We ran r2SCAN+rVV10 on Ca<sub>2</sub>NiPtGa (Imm2, orthorhombic) (at 1.5 gigapascals) and found that its volume is 19 Å³ per atom.